At the r2SCAN+rVV10 level, Ti4Se3Te5 in Cm shows an average distance from the Ti site to its 6 nearest neighbors of 2.710 angstrom.
According to r²SCAN, Hf3RuAl3Si2 in #189 has a total spin magnetic moment with spin-orbit coupling of 0.00 μB per formula unit.
At the PBEsol level, Lu3AgGa2 in #123 shows a lowest ω_opt(Γ) (< 0 if imaginary) of 63.30 1/cm.
According to PBEsol, Ru2Pt2Ni5 in #12 (constrained to the Fe2Pt2Ni5 lattice) has a magnetic moment per atom of 0.10 Bohr magnetons per atom.
According to r²SCAN, LiCm(CN2)2 in #11 has a per-atom curium 6d orbital population (occupied states) of 1.3, a centre of the filled Cm 6d band with respect to the valence band maximum of -4.05 eV, a per-atom curium 5f orbital population (occupied states) of 7.1, a centre of the filled Cm 5f band with respect to the valence band maximum of -1.65 eV, a 2p orbital population per C atom (occupied states) of 1.9 and an occupied C 2p band centre relative to the VBM of -4.93 eV.
At the r²SCAN level, Y2AgAu3Zn4 in #115 shows a distance between the nearest gold and zinc atoms of 2.51 angstrom, a distance between the nearest silver and zinc atoms of 2.60 angstrom and a distance between the nearest yttrium and gold atoms of 3.11 angstrom.
According to r2SCAN+rVV10, a tetragonal YSi2(001)/CdSnAs2(100) stack (remark: this method failed a lab check: work of separation) has an ideal work of separation (W_sep) of 1.03 J/m^2.
According to r2SCAN+rVV10, a (110)-oriented surface of Al2BiAs in #122 has a valence band maximum below the vacuum level of 5.01 eV.